Calculated properties

derived from a calculation of effective masses (r2SCAN on HSE06+D3's structure, without spin-orbit coupling) run on SbSBr (#12) finished: limited electron density-of-states effective mass (r2SCAN) = 0.47 m_e